DFT results

L12 Pd$_{3}$Cu | DFT-r2SCAN | density of states at the Fermi energy: 1.08 per eV per atom
(11$\bar{2}$0) Mg$_{2}$ScTaO$_{6}$ surface (R3), O-terminated, with O and O beneath, from the bulk band edges | DFT-r2SCAN | surface IP: 7.46 eV